Simulation summary

According to r²SCAN+rVV10, CsAgZnS₂ (#67) has a total magnetic moment per formula unit of 0.00 μB.
At the HSE level, Na₂GaRhSe₄ (#10) shows a total spin moment of 0.00 μB per formula unit.
At the r²SCAN level, RbTlO₂ (#122) shows a total magnetic moment per formula unit of 0.00 μB.
According to r²SCAN+rVV10, Li₂₅CaBi₉ (#193) has a total magnetic moment per formula unit of 0.00 Bohr magnetons.
At the r²SCAN level, VFe₂Ni (#166) shows a total magnetic moment per formula unit of 3.13 Bohr magnetons.
At the rMS-RPBEl level, RuCoCuAl (#99) (remark: another spin order may be lower) shows a total spin moment per formula unit of 1.89 μB.
At the r²SCAN level, Sc2TcAg (Fm-3m) shows a total magnetic moment per formula unit of 0.00 μB.
At the r²SCAN level, Ta₈Fe (#139) shows a magnetic moment per formula unit of 0.00 μB.
According to r²SCAN+U, KU₂O₆ (#225) (remark: the magnetic order is undecided) has a net moment of 1.00 μB/formula unit.
According to r²SCAN, fergusonite lutetium niobate (#15) has a total magnetic moment per formula unit of 0.00 μB.
At the r²SCAN level, Ba₂SrOI₄ (#2) shows a magnetic moment per formula unit of 0.00 μB.
According to r²SCAN, TbThN₂F (#156) (remark: 4f moments left out) has a total magnetic moment per formula unit of 0.00 μB.
According to r²SCAN, Y₂CuSi₂ (#12) has a magnetic moment of 0.76 μB per formula unit.
At the r²SCAN+rVV10 level, MgGa₂Te₄ (#166) shows a magnetic moment per formula unit of 0.00 μB.
At the r²SCAN+rVV10 level, Nb₂Sn₂C (#166) shows a total spin moment of 0.00 μB per formula unit.
At the r²SCAN level, CaOs₂B₂ (#70) shows a net moment per formula unit of 0.00 μB.
At the r²SCAN+U level, Lu₅Cr₃O₁₂ (#1) (remark: the magnetic order is undecided) shows a total spin moment of 9.0 μB/formula unit.
According to AM05, HfVO₄ (#166) (remark: another spin order may be lower) has a net moment per formula unit of 1.00 μB.
At the r²SCAN level, MgCrB14 (Imma) shows a magnetic moment of 0.00 μB/formula unit.
According to GGA-PBE, LiSrPt (#194) has a total spin moment of 0.00 μB/formula unit.
At the r²SCAN+U level, Gd7Cu16HfO32 (P1) (remark: the magnetic order is undecided) shows a total magnetic moment of 58.00 μB/formula unit.
According to r²SCAN, Co₅Pt₄ (#63) has a magnetic moment of 11.5 μB per formula unit.
At the r²SCAN+rVV10 level, RbMgSiTe3 (C2/m) shows a net magnetic moment of 0.00 μB/formula unit.
According to r²SCAN, CoNi₅Pd₁₂ (#65) has a net moment per formula unit of 10.90 μB.